{"compound": "orthorhombic LaFeO3", "space_group": "Imma", "method": "DFT-r2SCAN", "unit cell volume (20 atoms) [Å³]": 244.4}
{"compound": "MoIr7", "space_group": "Fm-3m", "method": "GFN1-xTB (tight binding)", "conventional cell volume [Å³]": 503.7, "number of formula units Z": 4}
{"compound": "tetragonal HfNi2Al5", "space_group": "I4/mmm", "method": "r2SCAN+rVV10", "volume of the unit cell [Å³]": 227.0, "number of atoms in the cell": 16}
{"compound": "orthorhombic LaFeSi2", "space_group": "Cmcm", "method": "DFT-PBEsol", "unit-cell volume [Å³]": 280.0, "number of formula units Z": 4}